First-principles data

According to PET-OMat-S (machine-learned potential), TiMoNi3Al3 in R3m, #160 has a conventional cell volume (hexagonal axes) of 322.4 Å³ and a number of atoms in the cell of 24. According to r2SCAN, Hf2Al3 in Fdd2, #43 has a conventional cell volume of 715.9 Å³ and a number of formula units Z of 8. At the r2SCAN level, NiRh2Te2 in Ibam, #72 shows a conventional cell volume of 347.4 Å³ and a number of formula units Z of 4. At the r2SCAN+U level, NaFe3Pt2O9 in R-3c shows a conventional cell volume (hexagonal axes) of 998.1 Å³ and a number of formula units Z of 6. According to HSE06, HgZn4Se2Te3 in R3m, #160 has a conventional cell volume (hexagonal axes) of 834.0 Å³ and a number of formula units Z of 3. At the r2SCAN level, Ba5PdPbSi in Fmmm, #69 shows a conventional cell volume of 2513 Å³ and a number of atoms in the cell of 64. According to rigid-ion Morse (force field), SnSiO4 in P-3m1, #164 has a conventional cell volume of 267.4 Å³ and a number of formula units Z of 2. According to LDA, K2TaSbO6 in P4/mmm, #123 has a conventional cell volume (Z = 1) of 124.1 Å³ and a volume per atom of 12.41 Å³. According to PBEsol, CuAt in F-43m, #216 has a conventional cell volume (8 atoms) of 233.5 Å³. At the PET-OMat-S (machine-learned potential) level, In2AlN2As in P3m1 shows a conventional cell volume of 215.8 Å³ and a number of atoms in the cell of 12. According to r2SCAN+rVV10, BaPb(CO3)2 in Pm, #6 has a conventional cell volume (10 atoms) of 136.0 Å³ and a volume per atom of 13.60 Å³. According to r2SCAN, TaW6Pt in P4/nmm, #129 has a conventional cell volume (Z = 2) of 257.6 Å³ and a volume per atom of 16.10 Å³. At the EAM (force field) level, NiAg2Cu4 in I4mm, #107 (remark: doubtful: it relaxed to a cell whose proportions differ from the given one's by over 8%) shows a conventional cell volume of 190.9 Å³, a number of formula units Z of 2 and a volume per atom of 13.63 Å³. At the r2SCAN level, Nb5Mo4Ir in P4/mmm shows a conventional cell volume of 166.2 Å³ and a number of atoms in the cell of 10. According to AM05, In2AlGaS4 in C2 (remark: doubtful: it relaxed to a cell whose proportions differ from the given one's by over 8%) has a conventional cell volume (16 atoms) of 463.1 Å³. According to r2SCAN+D3, Na2W2O7 in Cmce has a conventional cell volume of 1241 Å³, a number of formula units Z of 8 and a volume per atom of 14.10 Å³.